Computed values

Task: estimate the GFN1-xTB (tight binding) result for ordered In$_{0.25}$Ga$_{0.75}$P (R3m).
Answer: unit cell volume (hexagonal axes, 24 atoms) 555.6 Å³ and volume per atom 23.15 Å³

Q: What does DFT (PBE) give for K$_2$FeGe$_3$Se$_8$ (P2$_1$)?
A: The unit cell volume is 1732 Å³ and the number of atoms in the cell is 56.